Simulation summary

| compound | space group | case | theory | remark | result |
|---|---|---|---|---|---|
| Cu3AsSeS3 | Cm | - | r²SCAN with spin–orbit coupling | The undoped crystal's own electrons and holes change the coefficient by 10 μV/K or more up to 10²⁰ per cm³ at 300 K, up to 10²¹ at 600 K and up to 10²¹ at 900 K, and the second set's often at heavier doping and lower temperature too. Those values hang on the overlap, and on giving electrons and holes the same relaxation time. r2SCAN can close a real gap. HSE06 gives these bands a gap of 0.39 eV | σ/τ (undoped, 300 K) 13 ×10¹⁸ per Ω m s; σ/τ (undoped, 600 K) 18 ×10¹⁸ per Ω m s; σ/τ (undoped, 900 K) 24 ×10¹⁸ per Ω m s |
| GaCl | Cmcm | uniaxial strain ε = +1.6% along [001] | B1WC | - | theoretical E_g^dir 0.988 eV |